DFT results

According to r²SCAN, Sc2AgGe2 (space group P4/mbm) has a distance to the convex hull of 41 meV atom⁻¹, a cohesive energy per atom of 4.41 eV per atom, a N(E_F) of 0.51 per eV per atom, a band-structure Sommerfeld coefficient γ_band of 6.00 mJ/(mol K²) and a ρ_calc of 6.09 g/cm^3. At the r²SCAN level, NiCu2Zn (space group Pmm2) shows a distance to the convex hull of 38 meV atom⁻¹, a cohesive energy per atom of 3.57 eV per atom, a N(E_F) of 0.31 per eV per atom, a band-structure Sommerfeld coefficient γ_band of 2.88 mJ/(mol K²) and a ρ_calc of 9.03 g/cm^3. At the r²SCAN level, La6Zr8F47 (space group C2) shows a distance to the convex hull of 89 meV atom⁻¹, a cohesive energy per atom of 5.90 eV per atom, a N(E_F) of 0.18 per eV per atom, a band-structure Sommerfeld coefficient γ_band of 26.2 mJ/(mol K²) and a ρ_calc of 4.26 g/cm^3. At the r²SCAN level, SrGa3Al4 (space group P4/mmm) shows a distance to the convex hull of 46 meV atom⁻¹, a cohesive energy per atom of 3.32 eV per atom, a N(E_F) of 0.19 per eV per atom, a band-structure Sommerfeld coefficient γ_band of 3.52 mJ/(mol K²) and a ρ_calc of 4.17 g/cm^3. At the r²SCAN level, AcAg2Zn3 (space group P6/mmm) shows a distance to the convex hull of 2 meV atom⁻¹, a cohesive energy per atom of 2.54 eV per atom, a N(E_F) of 0.50 per eV per atom, a band-structure Sommerfeld coefficient γ_band of 7.08 mJ/(mol K²), a ρ_calc of 8.77 g/cm^3 and a formation energy with SOC of -0.263 eV per atom. According to r²SCAN, Y6Pd5Au (space group Immm) has a distance to the convex hull of 40 meV atom⁻¹, a cohesive energy per atom of 4.94 eV per atom, a N(E_F) of 0.63 per eV per atom, a band-structure Sommerfeld coefficient γ_band of 17.9 mJ/(mol K²), a ρ_calc of 8.06 g/cm^3 and a formation energy with SOC of -0.892 eV per atom. According to r²SCAN, Sc3Ni7Cu2 (space group R-3m) has a distance to the convex hull of 9 meV atom⁻¹, a cohesive energy per atom of 4.74 eV per atom, a N(E_F) of 0.70 per eV per atom, a band-structure Sommerfeld coefficient γ_band of 19.8 mJ/(mol K²) and a ρ_calc of 7.11 g/cm^3. At the r²SCAN level, Ca5InGa2 (space group I4/mcm) shows a distance to the convex hull of 0.0 meV atom⁻¹, a cohesive energy per atom of 2.79 eV per atom, a N(E_F) of 0.55 per eV per atom, a band-structure Sommerfeld coefficient γ_band of 10.40 mJ/(mol K²) and a ρ_calc of 3.11 g/cm^3. According to r²SCAN, Ti2Sn (space group Cmcm) has a distance to the convex hull of 26 meV atom⁻¹, a cohesive energy per atom of 4.57 eV per atom, a N(E_F) of 0.67 per eV per atom, a band-structure Sommerfeld coefficient γ_band of 4.74 mJ/(mol K²), a ρ_calc of 6.38 g/cm^3 and a formation energy with SOC of -0.358 eV per atom. At the r2SCAN+rVV10 level, CsRhUSe3 (space group Cmcm) shows a distance to the convex hull of 29 meV atom⁻¹, a cohesive energy per atom of 4.69 eV per atom, a N(E_F) of 0.33 per eV per atom, a band-structure Sommerfeld coefficient γ_band of 4.68 mJ/(mol K²), a ρ_calc of 7.16 g/cm^3 and a formation energy with SOC of -1.246 eV per atom. At the r²SCAN level, CuGa2Al6 (space group Immm) shows a distance to the convex hull of 43 meV atom⁻¹, a cohesive energy per atom of 3.49 eV per atom, a N(E_F) of 0.26 per eV per atom, a band-structure Sommerfeld coefficient γ_band of 5.49 mJ/(mol K²) and a ρ_calc of 3.82 g/cm^3. At the r²SCAN level, Sc6AlP2Se3 (space group C2/m) shows a distance to the convex hull of 95 meV atom⁻¹, a cohesive energy per atom of 5.04 eV per atom, a N(E_F) of 0.32 per eV per atom, a band-structure Sommerfeld coefficient γ_band of 9.0 mJ/(mol K²) and a ρ_calc of 4.08 g/cm^3. According to r²SCAN, SrPd2GeSi (space group P4/nmm) has a distance to the convex hull of 24 meV atom⁻¹, a cohesive energy per atom of 4.44 eV per atom, a N(E_F) of 0.46 per eV per atom, a band-structure Sommerfeld coefficient γ_band of 5.40 mJ/(mol K²) and a ρ_calc of 6.97 g/cm^3. According to r²SCAN, Y5IrSe4 (space group I4/mmm) has a distance to the convex hull of 67 meV atom⁻¹, a cohesive energy per atom of 5.57 eV per atom, a N(E_F) of 0.45 per eV per atom, a band-structure Sommerfeld coefficient γ_band of 10.5 mJ/(mol K²), a ρ_calc of 6.58 g/cm^3 and a formation energy with SOC of -1.775 eV per atom. At the r²SCAN level, Ni2RuZn (space group P4/mmm) shows a distance to the convex hull of 92 meV atom⁻¹, a cohesive energy per atom of 4.30 eV per atom, a N(E_F) of 0.68 per eV per atom, a band-structure Sommerfeld coefficient γ_band of 6.40 mJ/(mol K²) and a ρ_calc of 9.93 g/cm^3. According to r²SCAN, Hf2Co (space group Fd-3m) has a distance to the convex hull of 85 meV atom⁻¹, a cohesive energy per atom of 6.01 eV per atom, a N(E_F) of 0.80 per eV per atom, a band-structure Sommerfeld coefficient γ_band of 5.67 mJ/(mol K²), a ρ_calc of 12.91 g/cm^3 and a formation energy with SOC of -0.200 eV per atom. At the r²SCAN level, Nd11Ni4In9 (space group Cmmm) shows a distance to the convex hull of 0.0 meV atom⁻¹, a N(E_F) of 0.57 per eV per atom, a band-structure Sommerfeld coefficient γ_band of 32.2 mJ/(mol K²) and a ρ_calc of 7.68 g/cm^3. According to r²SCAN, MgZrPtAg (space group F-43m) has a distance to the convex hull of 102 meV atom⁻¹, a cohesive energy per atom of 4.59 eV per atom, a N(E_F) of 0.63 per eV per atom, a band-structure Sommerfeld coefficient γ_band of 5.88 mJ/(mol K²), a ρ_calc of 9.66 g/cm^3 and a formation energy with SOC of -0.599 eV per atom. At the r²SCAN level, Pd8InGa2 (space group C2/m) shows a distance to the convex hull of 35 meV atom⁻¹, a cohesive energy per atom of 4.23 eV per atom, a N(E_F) of 0.36 per eV per atom, a band-structure Sommerfeld coefficient γ_band of 9.2 mJ/(mol K²) and a ρ_calc of 10.95 g/cm^3. According to r²SCAN, CaIn2Ge (space group P4/mmm) has a distance to the convex hull of 118 meV atom⁻¹, a cohesive energy per atom of 3.03 eV per atom, a N(E_F) of 0.42 per eV per atom, a band-structure Sommerfeld coefficient γ_band of 3.92 mJ/(mol K²) and a ρ_calc of 5.96 g/cm^3. According to r²SCAN, BaMg10Au2 (space group Fmmm) has a distance to the convex hull of 79 meV atom⁻¹, a cohesive energy per atom of 2.22 eV per atom, a N(E_F) of 0.52 per eV per atom, a band-structure Sommerfeld coefficient γ_band of 16.0 mJ/(mol K²), a ρ_calc of 4.24 g/cm^3 and a formation energy with SOC of -0.227 eV per atom. According to r2SCAN+U+rVV10, MgV8O20 (space group Pm) has a distance to the convex hull of 58 meV atom⁻¹, a N(E_F) of 0.15 per eV per atom, a band-structure Sommerfeld coefficient γ_band of 10.1 mJ/(mol K²) and a ρ_calc of 3.56 g/cm^3. According to r²SCAN, TaPd5Al (space group P4/mmm) has a distance to the convex hull of 52 meV atom⁻¹, a cohesive energy per atom of 5.16 eV per atom, a N(E_F) of 0.32 per eV per atom, a band-structure Sommerfeld coefficient γ_band of 5.39 mJ/(mol K²), a ρ_calc of 11.31 g/cm^3 and a formation energy with SOC of -0.577 eV per atom. At the r²SCAN level, Sc2Ru5B2As (space group P4/mbm) shows a distance to the convex hull of 45 meV atom⁻¹, a cohesive energy per atom of 6.13 eV per atom, a N(E_F) of 0.54 per eV per atom, a band-structure Sommerfeld coefficient γ_band of 12.8 mJ/(mol K²) and a ρ_calc of 8.83 g/cm^3. At the r²SCAN level, Zr2Au (space group C2/m) shows a distance to the convex hull of 0.0 meV atom⁻¹, a cohesive energy per atom of 5.39 eV per atom, a N(E_F) of 0.47 per eV per atom, a band-structure Sommerfeld coefficient γ_band of 3.30 mJ/(mol K²), a ρ_calc of 9.98 g/cm^3 and a formation energy with SOC of -0.476 eV per atom. According to r²SCAN, Fe2Pd6Al (space group Fmmm) has a distance to the convex hull of 20 meV atom⁻¹, a cohesive energy per atom of 4.53 eV per atom, a N(E_F) of 0.47 per eV per atom, a band-structure Sommerfeld coefficient γ_band of 9.99 mJ/(mol K²) and a ρ_calc of 10 g/cm^3. At the r2SCAN+rVV10 level, Cr2SbTe6 (space group P-31m) shows a distance to the convex hull of 23 meV atom⁻¹, a cohesive energy per atom of 3.08 eV per atom, a N(E_F) of 0.38 per eV per atom, a band-structure Sommerfeld coefficient γ_band of 8.01 mJ/(mol K²), a ρ_calc of 6.61 g/cm^3 and a formation energy with SOC of -0.269 eV per atom. At the r²SCAN level, LiBaIn (space group I4/mmm) shows a distance to the convex hull of 0.0 meV atom⁻¹, a cohesive energy per atom of 2.43 eV per atom, a N(E_F) of 0.50 per eV per atom, a band-structure Sommerfeld coefficient γ_band of 3.54 mJ/(mol K²) and a ρ_calc of 4.27 g/cm^3. At the r²SCAN level, La2Rh5ZnB2 (space group P4/mbm) shows a distance to the convex hull of 96 meV atom⁻¹, a cohesive energy per atom of 5.52 eV per atom, a N(E_F) of 0.33 per eV per atom, a band-structure Sommerfeld coefficient γ_band of 7.7 mJ/(mol K²) and a ρ_calc of 9.61 g/cm^3. According to r²SCAN, YFe2SiC (space group Cmcm) has a distance to the convex hull of 0.0 meV atom⁻¹, a cohesive energy per atom of 5.59 eV per atom, a N(E_F) of 0.35 per eV per atom, a band-structure Sommerfeld coefficient γ_band of 4.10 mJ/(mol K²) and a ρ_calc of 5.89 g/cm^3. According to r²SCAN, La2NiGa8 (space group P4/mmm) has a distance to the convex hull of 164 meV atom⁻¹, a cohesive energy per atom of 3.65 eV per atom, a N(E_F) of 0.40 per eV per atom, a band-structure Sommerfeld coefficient γ_band of 10.4 mJ/(mol K²) and a ρ_calc of 6.79 g/cm^3. According to r²SCAN, Ti2NbNi2Al5 (space group P4/mbm) has a distance to the convex hull of 80 meV atom⁻¹, a cohesive energy per atom of 4.80 eV per atom, a N(E_F) of 0.69 per eV per atom, a band-structure Sommerfeld coefficient γ_band of 16.2 mJ/(mol K²) and a ρ_calc of 4.98 g/cm^3.